First-principles data

Calculations on BaSrGdNbO6 (P-1) with r2SCAN yield an energy separation between the spin-up and spin-down valence band maxima of 0.21 eV and an onset of opposite-spin states above the bottom of the conduction band of 0.16 eV.
Calculations on monoclinic Br6 Cr1 In2 Rb1 (P2_1/c) with r2SCAN+U+rVV10 yield an energy separation between the spin-up and spin-down valence band maxima of 0.04 eV and an onset of opposite-spin states above the bottom of the conduction band of 1.42 eV.
Calculations on monoclinic Li4 Ni1 O6 W1 (C2) with r2SCAN+U yield an energy separation between the spin-up and spin-down valence band maxima of 0.47 eV and an onset of opposite-spin states above the bottom of the conduction band of 0.05 eV.
Calculations on triclinic C18H10Cl8CuF4N2S2 (P-1) with r2SCAN+rVV10 yield an energy separation between the spin-up and spin-down valence band maxima of 0.55 eV and an onset of opposite-spin states above the bottom of the conduction band of 1.27 eV.